First-principles data

Ga2V3S6 (space group P-3) (NM calculation) was studied in r2SCAN+rVV10, where its cell volume per atom equals 16 Å³/atom.

Within r2SCAN meta-GGA, Ca3Pd2As4 (space group C2/m) is found to have a maximum ρλ over the transport axes of 108 ×10⁻¹⁶ Ω m².

Within DFT (PBEsol), RbLi2SbBr6 (space group R-3) (+1.6% (0001) biaxial strain, out-of-plane dimension fixed) (remark: without LO-TO splitting) is found to have a highest phonon wavenumber at q = 0 (without LO–TO splitting) of 258 cm^-1.

Within r2SCAN meta-GGA, ZrAuCu4 (space group F-43m) (-0.8% biaxial strain in the (111) plane) is found to have a cell volume per atom of 14 Å³/atom.

GeSe monolayer supported on Bi(01-12) was studied in r2SCAN+rVV10, where its unrelaxed work of adhesion equals 0.442 J/m2, its vertical distance between the monolayer and the surface equals 3.232 Å, its contact work function equals 4.155 eV and its vacuum level (VL) shift due to the added sheet equals 0.229 eV.

Y3ScO6 (space group R3) (uniaxial strain ∥ [0001]: +1.6%) was studied in r2SCAN+D3(BJ)-ATM (remark: doubtful), where its hole effective mass (harmonic mean over directions) equals 2.662 m0.

Within r2SCAN meta-GGA, Rh2NiSb (space group Pmmn) is found to have a Drude plasma energy ħΩ_p of 4.43 eV, an RMS Fermi velocity of 3.93 ×10⁵ m/s, a λ × ρ_0 of 11.6 ×10⁻¹⁶ Ω m², a smallest principal plasma frequency of 4.33 eV, a Drude plasma energy (maximum over directions) of 4.60 eV and a product of bulk resistivity and mean free path (ρ_0λ) along the optimal axis of 10.1 ×10⁻¹⁶ Ω m².

AuInO2 (space group P63/mmc) was studied in r2SCAN meta-GGA, where its V_zz at the In nucleus equals 9.69 ×10²¹ V/m², its η of the EFG at In equals 0.00, its unsigned quadrupole coupling constant (QCC) of In equals 181 MHz, its highest zero-field quadrupole resonance frequency of the In nuclei equals 30.1 MHz, its V_zz at the O nucleus equals 4.70 ×10²¹ V/m² and its η of the EFG at O equals 0.00.

Within HSE06 hybrid DFT, BaCaGa4O8 (space group Imm2) (external pressure of 5 GPa) is found to have a computed band gap of 5.1 eV.

Ru3Ni2Cu (space group P4mm) ((001) in-plane biaxial strain of -0.75%) was studied in DFT (PBEsol), where its electronic density of states near the Fermi level (within about 0.2 eV) equals 1.210 states/eV per atom, its E(ε) − E(0) equals 1.319 meV per atom and its average in-plane stress (σ_xx + σ_yy)/2 (tensile > 0) equals -2.267 GPa.

CaZr2Ru2 (space group I4/mmm) was studied in r2SCAN meta-GGA, where its lowest optical phonon frequency at Γ (imaginary shown as negative) equals 78.48 cm^-1.

AgAuCu2In8 (space group I4/mmm) was studied in DFT (PBEsol), where its E_form equals -0.1 eV atom⁻¹.